Calculated properties

strontium titanate (space group No. 160)
functional: PET-OMat-S (machine-learned potential)
unit-cell volume (hexagonal axes, 15 atoms): 185.4 Å³

La2CN2O2 (space group P-3m1)
functional: r2SCAN
cell volume V: 116.1 Å³
number of formula units Z: 1